Computed values

| compound | symmetry | theory | remark | result |
|---|---|---|---|---|
| ordered AlP0.6Sb0.4 | I-4m2 | r2SCAN meta-GGA | - | volume 23.8 Å³/atom |
| a-Al2O3–MgO–SiO2–Y2O3 (35.3 mol% Al2O3, 37.4 mol% MgO, 18.7 mol% SiO2, 8.6 mol% Y2O3) | - | r2SCAN with HSE06's shift | a learned potential made the glass | computed Tauc gap 5.624 eV; refractive index at 633 nm 1.692 |